First-principles data

According to PBEsol, LuScCS [R3m] (remark: without LO-TO splitting) has a highest zone-center phonon frequency of 508 cm-1.
According to HSE06 with spin–orbit coupling, skippenite (Bi2TeSe2) [R-3m] has a undoped Seebeck coefficient (a, 300 K) of -217 μV/K, a undoped Seebeck coefficient (a, 600 K) of -115 μV/K, a undoped Seebeck coefficient (a, 900 K) of -78 μV/K, a undoped Seebeck coefficient (c, 600 K) of 159 μV/K and a undoped Seebeck coefficient (c, 900 K) of 225 μV/K.
According to r2SCAN, GaVO4 [C2/m] (temp. 300 K) has a lattice thermal conductivity (a) of 4.4 W/(m K), a lattice thermal conductivity (b) of 7.3 W/(m K) and a lattice thermal conductivity (c) of 4.0 W/(m K).
At the r2SCAN+rVV10 level, a Fe(110) (Im-3m)/LuNbO4(22-1) (C2/c) junction (remark: this method failed a lab check: work of separation) shows a work of separation of 1.63 J/m².
According to r2SCAN shifted to the HSE06 gap, CsHSO4 [P21/c] has an onset of direct absorption at 1 per μm of 8.71 eV, a calculated onset above band gap of 1.37 eV, an onset of direct absorption at 10 per μm of 9.30 eV, a direct absorption at 589 nm of 0.00 per μm and an efficiency of an ideal solar cell 0.5 μm thick by direct absorption of 0.0 %.
At the r2SCAN+rVV10 level, monolayer PdSe2 on HfSiS shows a unrelaxed work of separation of 0.282 J/m², a spacing of 3.09 Å, a work function of the contact of 4.77 eV and a change of vacuum level on adding the sheet of -0.0116 eV.
According to r2SCAN, TbCuOS [P4/nmm] has a density of 7.39 g/cm³ and an energy above competing phases of 26 meV/atom.
According to r2SCAN+rVV10, amorphous silicon aluminum boron strontium oxynitride (Al/(Si+Al+B+Sr) = 0.15, B/(Si+Al+B+Sr) = 0.14, Sr/(Si+Al+B+Sr) = 0.13, N/(N+O) = 0.36) (remark: a learned potential made the glass) has a mean Born charge (Al) of 2.69 e, a mean Born charge (B) of 2.03 e, a mean Born charge (N) of -2.14 e, a mean Born charge (O) of -1.84 e, a mean Born charge (Si) of 3.15 e and a mean Born charge (Sr) of 2.48 e.